DFT results

| Compound | Space group | Case | Theory | Remark | Result |
|---|---|---|---|---|---|
| anti-K2NiF4-type Ca4Bi2O | - | - | DFT-r2SCAN | without LO-TO splitting | maximum zone-center phonon frequency (no LO-TO splitting) 316 1/cm |
| D022 NbAl3 | - | at 15 GPa | DFT-r2SCAN | doubtful | bulk resistivity at room temperature 14 μΩ cm |
| tetragonal NaBBr4 | I-42m | - | r2SCAN+rVV10 | - | calculated density 3.60 g/cm³; ΔE vs. competing phases 21 meV per atom; cohesive energy 3.18 eV atom⁻¹ |
| cubic Bi2CdS4 | Fd-3m | - | DFT-PBE | - | lightest principal electron mass 0.184 m_0; electron effective mass in the heaviest direction 0.184 m_0; conduction-band density of states effective mass 0.176 m_0; energy separation to the next conduction band at the CBM 1.21 eV; m_h* along the lightest direction 1.086 m_0; hole effective mass in the heaviest direction 1.086 m_0 |